First-principles data

* hexagonal AgH (space group P6$_{3}$/mmc): GGA-PBEsol lowest optical-branch frequency at the BZ center (negative for an imaginary mode) -1133 1/cm
* tetragonal Mg$_{3}$Au$_{2}$In (space group P4/mmm): DFT-LDA lowest optical-branch frequency at the BZ center (negative for an imaginary mode) 56.83 1/cm